Simulation summary

Calculations on Na vacancy in Na6MgS4 (space group P63mc) (site 6c at 0.47 0.53 0.33, in the growth that favours it most) with r²SCAN with HSE06 band edges (remark: further charges may be stable) yield an energy of defect formation with the Fermi level at the gap centre of 0.28 eV.
Calculations on Al on Sn's site in MgGa2SnAs4 (space group I-42m) (in the growth that favours it most) with r²SCAN+rVV10 with HSE06 band edges yield an energy of defect formation with the Fermi level at the gap centre of 0.41 eV.
Calculations on Co on Cu's site in CuAl3P2Se2 (space group P-4m2) (in the growth that favours it most) with r²SCAN with HSE06 band edges (remark: further charges may be stable) yield an energy of defect formation with the Fermi level at the gap centre of 1.18 eV.
With r²SCAN+rVV10 with HSE06 band edges, we obtain for S on O's site in LiTlHPO3 (space group C2) (site 4c at 0.15 0.56 0.59, in equilibrium with the phases into which the crystal would decompose) (remark: further charges may be stable) an energy of defect formation with the Fermi level at the gap centre of 0.83 eV.
Calculations on Mg_Sc in ScSbSe3 (space group No. 11) (optimal growth conditions for forming the defect) with r²SCAN+rVV10 with HSE06 band edges yield an energy of defect formation with the Fermi level at the gap centre of -0.47 eV.
With r²SCAN with HSE06 band edges, we obtain for S_i in Cd5OS4 (space group No. 119) (optimal growth conditions for forming the defect) an energy of defect formation with the Fermi level at the gap centre of 1.56 eV.
Calculations on N_S in barium lanthanum silver sulfide (Ba2LaAg5S6) (space group No. 12) (4i, frac. coords. 0.13 0 0.45, growth conditions minimizing the defect's E_form) with r²SCAN with HSE06 band edges (remark: further charges may be stable) yield an energy of defect formation with the Fermi level at the gap centre of 3.79 eV.
Calculations on F_O in Bi6ZnO7(PO4)2 (space group No. 5) (4c site (0.07, 0.91, 0.71), most favorable growth conditions for this defect) with r²SCAN with HSE06 band edges yield an energy of defect formation with the Fermi level at the gap centre of -0.44 eV.
With r²SCAN+rVV10 with HSE06 band edges, we obtain for a samarium-for-magnesium substitution in rhombohedral MgAl$_{2}$Se$_{4}$ (space group R-3m, #166) (optimal growth conditions for forming the defect) (remark: further charges may be stable) an energy of defect formation with the Fermi level at the gap centre of 0.34 eV.
With r²SCAN+rVV10 with HSE06 band edges, we obtain for Al_Mg in silver magnesium indium selenide (AgMg2InSe4) (space group No. 8) (2a site (0.74, 0, 0.09), most favorable growth conditions for the defect) an energy of defect formation with the Fermi level at the gap centre of 0.18 eV.
Calculations on N_Sn in Sn2O(CN2) (space group No. 56) (in equilibrium with the host's decomposition products) with r²SCAN with HSE06 band edges yield an energy of defect formation with the Fermi level at the gap centre of 2.19 eV.
With r²SCAN with HSE06 band edges, we obtain for Ba_K in palmierite (K2Pb(SO4)2) (optimal growth conditions for forming the defect) (remark: further charges may be stable) an energy of defect formation with the Fermi level at the gap centre of 0.44 eV.
Calculations on Na_i in 4H-SiC (optimal growth conditions for forming the defect) with r²SCAN with HSE06 band edges yield an energy of defect formation with the Fermi level at the gap centre of 5.45 eV.
Calculations on Te_Hg in mercury beryllium telluride (HgBeTe2) (space group No. 122) (optimal growth conditions for forming the defect) with r²SCAN+rVV10 with HSE06 band edges yield an energy of defect formation with the Fermi level at the gap centre of 1.55 eV.
Calculations on F on S's site in 15R-ZnS (space group R3m) (site 3a at 0 0 0.58, in the growth that favours it most) with r²SCAN with HSE06 band edges yield an energy of defect formation with the Fermi level at the gap centre of 1.03 eV.
With r²SCAN with HSE06 band edges, we obtain for N_O in 3R-CuScO2 (optimal growth conditions for forming the defect) (remark: further charges may be stable) an energy of defect formation with the Fermi level at the gap centre of 3.19 eV.